With r²SCAN, we obtain for FeBe4Ga (#216) a unit cell volume (Z = 4) of 218.6 Å³.
With r2SCAN+rVV10, we obtain for Tl3YI6 (#146) a unit cell volume (hexagonal axes) of 1344 Å³ and a number of formula units Z of 3.
With GGA-PBE, we obtain for TaB2 (#65) a unit cell volume (Z = 2) of 55.41 Å³.
Calculations on In3ScO6 (#146) with GGA-PBEsol yield a unit cell volume (hexagonal axes, Z = 3) of 371.7 Å³.
Calculations on VGa2Al (#139) with r2SCAN+rVV10 yield a conventional cell volume of 113.0 Å³, a number of formula units Z of 2 and a volume per atom of 14.12 Å³.
With GGA-PBEsol, we obtain for Y4HfZrC6 (C2/m) a unit cell volume (24 atoms) of 350.4 Å³.
With r²SCAN, we obtain for Sc3RhO6 (R-3) a volume of the conventional unit cell (hexagonal axes) of 697.2 Å³ and a number of atoms in the cell of 60.
Calculations on Ba2CdAs2 (#36) with GGA-PBEsol yield a unit-cell volume of 628.6 Å³ and a number of atoms in the cell of 20.
With r²SCAN, we obtain for LaNi2Ge (#166) a volume of the conventional unit cell (hexagonal axes) of 216.0 Å³ and a number of formula units Z of 3.
With r²SCAN, we obtain for TiMo3N3 (#221) a cell volume (7 atoms) of 75.46 Å³.
Calculations on TaNbF8 (Cmmm) with DFT-LDA yield a unit cell volume of 241.1 Å³ and a number of atoms in the cell of 20.
With GGA-PBEsol, we obtain for SnGe2Si5 (#111) a unit cell volume of 177.9 Å³ and a number of atoms in the cell of 8.
With DFT-LDA, we obtain for tetragonal scheelite BiVO4 a cell volume V of 293.5 Å³ and a number of atoms in the cell of 24.
With MACE-MPA-0 (machine-learned potential), we obtain for TiAgAl3 (#156) a conventional cell volume (Z = 1) of 91.18 Å³.
With GGA-PBEsol, we obtain for Nb2WRe5N12 (#38) a unit cell volume of 436.0 Å³, a number of atoms in the cell of 40 and a volume per atom of 10.90 Å³.
With r2SCAN+rVV10, we obtain for Rb4La3NpSe8 (R-3m) a cell volume V (hexagonal axes, Z = 3) of 1596 Å³ and a volume per atom of 33.24 Å³.
With r²SCAN, we obtain for Ba2Au4Ga3Bi (#115) a volume of the unit cell of 245.1 Å³ and a number of atoms in the cell of 10.
With r²SCAN, we obtain for ZrSnN2 (#166) a cell volume V (hexagonal axes) of 170.8 Å³ and a number of atoms in the cell of 12.
Calculations on Hf2CN (#129) with SevenNet-0 (machine-learned potential) yield a volume of the conventional unit cell of 96.81 Å³, a number of atoms in the cell of 8 and a volume per atom of 12.10 Å³.
With GGA-PBEsol, we obtain for Ti2MnRh2AuAlGa (#24) a volume of the conventional unit cell of 446.7 Å³ and a number of formula units Z of 4.
With r²SCAN, we obtain for Li4Ge5O12 (#2) a conventional cell volume of 415.4 Å³, a number of atoms in the cell of 42 and a volume per atom of 9.890 Å³.
With GGA-PBEsol, we obtain for AgBiTe2 (#160) a cell volume (hexagonal axes, Z = 3) of 430.0 Å³.
Calculations on CsCrTiF6 (C2) with r2SCAN+U yield a unit cell volume of 603.4 Å³, a number of atoms in the cell of 36 and a volume per atom of 16.76 Å³.
Calculations on M-type YTaO4 with r²SCAN yield a volume of the conventional unit cell of 294.2 Å³ and a number of formula units Z of 4.